Calculated properties

compound  symmetry  method  volume of the unit cell [Å³]  number of formula units Z
CoNi₂ intermetallic  C2/m, No. 12  DFT (r2SCAN)  126.8  4